Calculated properties

| Crystal | Space group | Theory | Number of electrons per f.u. not assigned to any atom |
|---|---|---|---|
| Sr3IrN3 | P63/m | r²SCAN | 0.05 |